DFT results

Formula, Space group, Method, Remark, Formation enthalpy [eV atom⁻¹]
Sc2MnZn16, R3m, r2SCAN, -, -0.20
Ba3O(CO4), I4/mcm, r2SCAN, -, -2.53
orthorhombic Co1 Fe1 Mn2 Ni8, "Fmmm, no. 69", r2SCAN, not the ground state, -0.09
tetragonal Ag2 Be1 Sn1 Te4, "I4̄2m, no. 121", WC, doubtful: it includes the strain energy of another functional's geometry, -0.11
monoclinic Ag3 Se2 Te1, "C2/m, no. 12", r²SCAN+rVV10, -, 0.00
tetragonal Al4 Au3 Ru1, "P4/mmm, no. 123", HSE06, -, -0.41
orthorhombic Ag3 Ca4 In1, "Pmm2, no. 25", r2SCAN, -, -0.35
Al2VAsO8, F-43m, HSE06, -, -2.17
orthorhombic Fe10 La1 Si2, "Immm, no. 71", r2SCAN, -, -0.13
orthorhombic K2 O2 Pt1, "Immm, no. 71", HSE06+D3, -, -1.16
orthorhombic Co1 Fe2 Mn3 Ni3, "Cmmm, no. 65", r2SCAN, -, -0.23
rhombohedral Bi3 Pd1, "R3̄m, no. 166", r2SCAN, -, -0.11